DFT results

We ran r2SCAN on Ga3Ni5CoGeAs2 [Pmn2_1] (remark: the magnetic order is undecided) and found that its total magnetic moment is 0.38 μB per formula unit.